Computed values

We ran r²SCAN+rVV10 on molybdenum(VI) oxide (MoO3) (space group Pmc21) and found that its density is 4.24 g/cm³, its energy above competing phases is 27 meV/atom and its cohesive energy is 5.70 eV/atom. In experiments on MoO3 (Pnma), the density is 4.696 g/cm³ (299 K). In experiments on MoO3 (orthorhombic, Pnma), the cohesive energy is 2136 kJ/mol, or 5.535 eV per atom (atomization energy at 0 K).
We ran r2SCAN on Rh6Ti5Zr (space group Cmmm) and found that its states at the Fermi level per eV per atom of its element (Zr 4d) is 0.90, its states at the Fermi level per eV per atom of its element (Ti 3d) is 0.98 and its states at the Fermi level per eV per atom of its element (Rh 4d) is 0.37.
When rock-salt BaO (space group Fm-3m) is calculated with r2SCAN, the volume is 21.3 Å³/atom.
When Fddd TiGe2(010) on P-3m1 ZrS2(0001) is calculated with r²SCAN+rVV10 (remark: this method failed a lab check: work of separation), the work of separation is 0.41 J/m².
When Al3AsSb2 (space group Imm2) (at 1.5 GPa) is calculated with LAK, the calculated band gap is 1.53 eV.
We ran r²SCAN+rVV10 on the TiC(001)/Ti(0001) interface (remark: this method failed its lab check) and found that its work of separation is 3.91 J/m², its work of adhesion (at most twice the metal's surface energy) is 3.91 J/m² and its contact angle is 51 degrees.
When CsAgPSe3 (space group P21/c) (at 300 K) is calculated with r²SCAN+rVV10, the cubic forces at classical thermal displacements percent of harmonic is 20, the four phonon percent of heat carrying phonons scattering is 23 and the tunnelling percent of conductivity is 32.
We ran r2SCAN on Al2PtZr (space group Pnma) and found that its mean Bader basin volume (Zr) is 15.2 Å³, its mean Bader basin volume (Pt) is 29.5 Å³ and its mean Bader basin volume (Al) is 11.4 Å³.
We ran r2SCAN on La2MoO10Se2 (space group P-1) and found that its energy of formation is -2.31 eV/atom.
When O7P2Re (space group P-1) is calculated with r2SCAN, the energy above hull is 0.0 meV/atom, the cohesive energy is 5.50 eV/atom, the density is 4.50 g/cm³ and the formation energy with spin-orbit coupling is -2.075 eV/atom.
When CdMg3Se2Te2 (space group R3m) (at 2 GPa) is calculated with BEEF-vdW, the calculated band gap is 1.44 eV.
We ran r²SCAN+U on InO6V2 (space group P-1) and found that its largest spin moment within a sphere is 0.70 μB.
When AlNbTi4 (space group P21/m) is calculated with r2SCAN (remark: the magnetic order is undecided), the largest atomic moment is 0.51 μB, the magnetisation is 0.00 T, the size of the spin polarisation at Fermi level is 0.00 % and the lead of parallel spins over the best other order is -2.3 meV per magnetic atom.
We ran r2SCAN on Al9Fe3Y (space group C2/m) and found that its states at the Fermi level per eV per atom of its element (Y 4d) is 0.41, its states at the Fermi level per eV per atom of its element (Fe 3d) is 0.66 and its states at the Fermi level per eV per atom of its element (Al 3p) is 0.14.
We ran r2SCAN on Al7Hf3Pd2 (space group R-3m) and found that its elastic constant (C11) is 262 GPa, its elastic constant (C12) is 67.4 GPa, its elastic constant (C13) is 79.7 GPa, its elastic constant (C33) is 274 GPa, its elastic constant (C44) is 83.9 GPa and its elastic constant (C14) is -4.2 GPa.
We ran r2SCAN on InPd2Th2 (space group P4/mbm) (remark: without LO-TO splitting) and found that its top optical phonon is 157 cm-1.
When a nanosheet of MoS2Te2Zr (space group Cm) (layer count 1) is calculated with r²SCAN+D3(BJ), the cleavage energy is 0.45 J/m2.
When BiHf2KO6 (space group Amm2) is calculated with r2SCAN, the lattice constant a is 8.236 Å, the lattice constant b is 5.765 Å, the lattice constant c is 5.904 Å, the density is 8.306 g/cm³ and the mean distance to the nearest neighbour is 2.129 Å.
We ran r2SCAN on Co5Ir (space group P-3m1) and found that its density is 11.54 g/cm³, its cohesive energy is 5.06 eV/atom and its states at Fermi level is 0.72 per eV per atom.
When Na2PbNiF8 (space group Cmmm) is calculated with r²SCAN+U, the Neel temperature is 0.53 K, the mean field temperature is 1.3 K, the Curie Weiss temperature is -1.3 K, the magnon bandwidth is 0.35 meV and the fastest magnon speed is 0.29 km/s.
We ran r²SCAN+rVV10 on cubic NdSe(100) on top of hexagonal Mg(0001) and found that its work of separation is 0.892 J/m², its shortest distance across is 2.89 Å and its contact potential is -1.34 eV.
When Al4CuPtRh2 (space group R-3m) is calculated with optB88-vdW, the volume is 14.0 Å³/atom.
When Ag2AsCuS4 (space group I-4) is calculated with MACE-MPA-0 (machine-learned potential) (remark: without LO-TO splitting), the top optical phonon is 309 cm-1.
We ran r2SCAN on Ba2Ga4Ge3Zn (space group P-4m2) and found that its volume is 22.6 Å³/atom.